bismuth orthoborate (BiBO3) [P21/c], V_{O} defect, Wyck. 4e, frac. coords 0.26 0.02 0.36, defect's lowest-energy growth limit; r2SCAN with HSE06 band edges (remark: further charges may be stable); formation energy with Fermi level in mid gap 1.70 eV
ordered Mg0.25Hg0.75Te [P-43m], Ni_{Mg} defect, in the growth regime where the defect forms most readily; r2SCAN+rVV10 with HSE06 band edges; formation energy with Fermi level in mid gap 0.64 eV
ordered Hg0.5Cd0.5S [Pna21], S_{Cd} defect, in the growth regime where the defect forms most readily; r2SCAN+rVV10 with HSE06 band edges (remark: further charges may be stable); formation energy with Fermi level in mid gap 1.70 eV
YWN3 [P21/m], C_{N} defect, defect on 2e at 0.63, 0.25, 0.09, at the chemical potentials of the phases the host would decompose to; r2SCAN with HSE06 band edges; formation energy with Fermi level in mid gap 2.64 eV
CuPt-type In0.5Ga0.5P, P_{i} defect, in the growth regime where the defect forms most readily; r2SCAN with HSE06 band edges; formation energy with Fermi level in mid gap 2.66 eV
4H-silicon carbide, N_{i} defect, in the growth regime where the defect forms most readily; r2SCAN with HSE06 band edges; formation energy with Fermi level in mid gap 5.63 eV
PrInO3 [Pnma], Zr on Pr's site, in the growth that favours it most; r2SCAN with HSE06 band edges; formation energy with Fermi level in mid gap 0.62 eV
Ga5As3Se3 [Pmm2], Se_{Ga} defect, lattice site 2h, frac. coords 0.5 0.17 0.5, in the growth limit where the defect forms most readily; r2SCAN+rVV10 with HSE06 band edges; formation energy with Fermi level in mid gap 2.65 eV
Cu2CdGeTeSe3 [Cm], Li on Cd's site, in the growth that favours it most; r2SCAN+rVV10 with HSE06 band edges; formation energy with Fermi level in mid gap 0.21 eV
ordered Ga0.5Al0.5Sb [R3m], V_{Sb} defect, 3a site (0, 0, 0.63), most favorable growth conditions for the defect; r2SCAN+rVV10 with HSE06 band edges; formation energy with Fermi level in mid gap 2.95 eV
Al2HfO5 [Cmcm], V_{O} defect, at (0, 0.31, 0.56), Wyckoff 8f, defect E_form minimized over allowed chemical potentials; r2SCAN with HSE06 band edges (remark: further charges may be stable); formation energy with Fermi level in mid gap -1.59 eV
InTa(PO4)2(SO4) [Cc], H_{i} defect, in the growth regime where the defect forms most readily; r2SCAN with HSE06 band edges; formation energy with Fermi level in mid gap 0.08 eV
Ba3In2P4 [C2/c], H_{i} defect, in the growth regime where the defect forms most readily; r2SCAN+rVV10 with HSE06 band edges; formation energy with Fermi level in mid gap 0.84 eV
half-Heusler HfNiSn [F-43m], Ga on Sn's site, in the growth that favours it most; r2SCAN with HSE06 band edges; formation energy with Fermi level in mid gap 0.43 eV
ordered Cd0.5Zn0.5Se [P3m1], Li_{Zn} defect, in the growth regime where the defect forms most readily; r2SCAN+rVV10 with HSE06 band edges; formation energy with Fermi level in mid gap -0.03 eV